DFT results

We ran r²SCAN+rVV10 on amorphous niobium tantalum titanium tellurium oxide (Nb0.51Ta0.17Ti0.12Te0.2O2.34) (remark: a learned potential made the glass; this method failed its lab check; its conductivities tend to be low) and found that its Allen-Feldman thermal conductivity at 300 K is 0.708 W/(m K) and its thermal diffusivity at 300 K is 0.328 mm²/s.
We ran r²SCAN+rVV10 on amorphous C-Si-O-H (31 at.% Si, 10 at.% O and 6 at.% H, balance C, density 2.655 g/cm³) (remark: a learned potential made the glass; this method failed its lab check; its conductivities tend to be low) and found that its Allen-Feldman thermal conductivity at 300 K is 1.05 W/(m K) and its thermal diffusivity at 300 K is 0.519 mm²/s.
When amorphous tantalum hafnium oxide (Ta0.67Hf0.33O2.335) is calculated with r²SCAN+rVV10 (remark: a learned potential made the glass; this method failed its lab check; its conductivities tend to be low), the Allen-Feldman thermal conductivity at 300 K is 0.693 W/(m K) and the thermal diffusivity at 300 K is 0.305 mm²/s.
We ran r²SCAN+rVV10 on amorphous IGTO (Sn:Ga:In = 46:34:20) (remark: a learned potential made the glass; this method failed its lab check; its conductivities tend to be low) and found that its Allen-Feldman thermal conductivity at 300 K is 0.817 W/(m K) and its thermal diffusivity at 300 K is 0.325 mm²/s.
We ran r²SCAN+rVV10 on amorphous tin hafnium indium oxide (Sn0.66Hf0.18In0.16O1.92) (remark: a learned potential made the glass; this method failed its lab check; its conductivities tend to be low) and found that its Allen-Feldman thermal conductivity at 300 K is 0.818 W/(m K) and its thermal diffusivity at 300 K is 0.329 mm²/s.
We ran r²SCAN+rVV10 on amorphous Se-Ge-S (25 at.% Ge and 5 at.% S, balance Se) (remark: a learned potential made the glass; this method failed its lab check; its conductivities tend to be low) and found that its Allen-Feldman thermal conductivity at 300 K is 0.132 W/(m K) and its thermal diffusivity at 300 K is 0.107 mm²/s.
We ran r²SCAN+rVV10 on amorphous Si61La39 oxynitride with 17% N (remark: a learned potential made the glass; this method failed its lab check; its conductivities tend to be low) and found that its Allen-Feldman thermal conductivity at 300 K is 0.668 W/(m K) and its thermal diffusivity at 300 K is 0.338 mm²/s.
When amorphous Ti72Ta28 oxide is calculated with r²SCAN+rVV10 (remark: a learned potential made the glass; this method failed its lab check; its conductivities tend to be low), the Allen-Feldman thermal conductivity at 300 K is 0.962 W/(m K) and the thermal diffusivity at 300 K is 0.382 mm²/s.
We ran r²SCAN+rVV10 on amorphous Zr69Nb21Ge5Te5 oxide (remark: a learned potential made the glass; this method failed its lab check; its conductivities tend to be low) and found that its Allen-Feldman thermal conductivity at 300 K is 0.952 W/(m K) and its thermal diffusivity at 300 K is 0.390 mm²/s.
We ran r²SCAN+rVV10 on amorphous Ta-Si-O (cation ratio Ta:Si = 76:24) (remark: a learned potential made the glass; this method failed its lab check; its conductivities tend to be low) and found that its Allen-Feldman thermal conductivity at 300 K is 0.614 W/(m K) and its thermal diffusivity at 300 K is 0.304 mm²/s.
When amorphous C:H (26 at.% H, density 2.630 g/cm³) is calculated with r²SCAN+rVV10 (remark: a learned potential made the glass; the glass is under strong stress; this method failed its lab check; its conductivities tend to be low), the Allen-Feldman thermal conductivity at 300 K is 1.76 W/(m K) and the thermal diffusivity at 300 K is 0.897 mm²/s.
When amorphous silicon yttrium hafnium oxide (Si0.37Y0.34Hf0.29O1.83) is calculated with r²SCAN+rVV10 (remark: a learned potential made the glass; this method failed its lab check; its conductivities tend to be low), the Allen-Feldman thermal conductivity at 300 K is 0.693 W/(m K) and the thermal diffusivity at 300 K is 0.316 mm²/s.
We ran r²SCAN+rVV10 on amorphous HfSiON (19.7 at.% Hf, 14.9 at.% Si, 57.5 at.% O and 7.8 at.% N) (remark: a learned potential made the glass; this method failed its lab check; its conductivities tend to be low) and found that its Allen-Feldman thermal conductivity at 300 K is 0.667 W/(m K) and its thermal diffusivity at 300 K is 0.298 mm²/s.
We ran r²SCAN+rVV10 on amorphous (Si0.35Zr0.15Te0.5)O2 (remark: a learned potential made the glass; this method failed its lab check; its conductivities tend to be low) and found that its Allen-Feldman thermal conductivity at 300 K is 0.558 W/(m K) and its thermal diffusivity at 300 K is 0.284 mm²/s.
When amorphous (Ti0.35Zr0.06Te0.59)O2 is calculated with r²SCAN+rVV10 (remark: a learned potential made the glass; this method failed its lab check; its conductivities tend to be low), the Allen-Feldman thermal conductivity at 300 K is 0.664 W/(m K) and the thermal diffusivity at 300 K is 0.303 mm²/s.
We ran r²SCAN+rVV10 on amorphous Zr-doped SiO2 (5 cation % Zr) (remark: a learned potential made the glass; this method failed its lab check; its conductivities tend to be low) and found that its Allen-Feldman thermal conductivity at 300 K is 0.883 W/(m K) and its thermal diffusivity at 300 K is 0.533 mm²/s.